Simulation summary

## W3Ni (space group Pm-3m)
LDA results
computed band-gap energy: 0.00 eV

## ordered Sc0.5Al0.5N (space group P4/mmm), +2.4% uniaxial strain parallel to [110]
PBE results
CBM effective mass: 0.25 m_e

## ZnBeI4 (space group I-4)
HSE06 results
computed band-gap energy: 4.31 eV

## YCoSi2 (space group Cmcm)
r2SCAN results
hyperbolic window width ΔE: 0.00 eV
C*ab: 1
perceptual lightness L*: 69
CIE a*: 1
b* (yellowness/blueness): -1
lowest principal plasma energy: 2.81 eV

## Pt4Si3P2S3 (space group R3)
HSE06 results
computed direct band gap: 2.10 eV
ρ: 8.91 g/cm3
E_hull (compound itself excluded from the hull): 21 meV/atom

## ThV2O6 (space group I4/mmm)
r2SCAN+rVV10 results
largest atom-resolved magnetic moment: 0.68 μB
spontaneous magnetization: 0.00 T
ferromagnetic stabilization energy relative to the lowest competing magnetic order: -19 meV per magnetic atom

## CsK2CuO2 (space group I4/mmm)
HSE06 results
computed direct band gap: 3.05 eV

## NaAlF4 (sodium aluminum tetrafluoride) (space group Cmcm)
r2SCAN results
electronic dielectric constant: 1.83
minimum optical vibrational frequency: 21 cm-1
highest Γ-point phonon frequency including LO–TO splitting: 752 cm-1
Na vibrational wavenumber (in phase with its own images): 199 cm-1

## HfTiN2 (space group P-6m2)
PBEsol results
mean atomic volume: 10.7 Å³ per atom

## LaPd2Ga3 (space group P6/mmm)
r2SCAN+rVV10 results
ρ: 8.57 g/cm3
E_hull (compound itself excluded from the hull): 18 meV/atom
cohesion energy: 4.50 eV/atom
N(EF): 0.38 per eV per atom

## MgScSe2I (space group I-4m2)
PBEsol results
lowest zone-center optical phonon frequency (negative if imaginary): 34.79 cm-1

## Mg2Al2Se5 (space group P-3m1)
rev-vdW-DF2 results
ρ: 3.91 g/cm3
E_hull (compound itself excluded from the hull): 19 meV/atom

## K2NbO3(OH) (space group Cm)
HSE06 results
computed band-gap energy: 3.38 eV

## Ca2ZrN2 (space group R-3m)
HSE06 results
computed band-gap energy: 0.00 eV

## B2 NiGa (space group Pm-3m)
r2SCAN results
ρ: 8.95 g/cm3
E_hull (compound itself excluded from the hull): 40 meV/atom
cohesion energy: 4.11 eV/atom
N(EF): 0.40 per eV per atom

## 1T-hafnium disulphide (space group P-3m1), +2% uniaxial strain parallel to [11-20]
GW (G0W0 from PBE) results
computed minimum direct band gap: 2.837 eV